At the r²SCAN level, LiBa₃TaO₆ (R3̄c, no. 167) shows a distance to the convex hull of 0.0 meV atom⁻¹, an atomisation energy per atom of 5.97 eV atom⁻¹, a crystal density of 6.52 g cm⁻³ and an energy of formation including the spin-orbit interaction of -3.001 eV atom⁻¹.